Computed values

1. HfAu₂ (I4/mmm): LDA cell volume (6 atoms) 105.1 Å³, volume per atom 17.52 Å³
2. ZnSiAs₂ (Pna2₁): vdW-DF2 cell volume (16 atoms) 387.0 Å³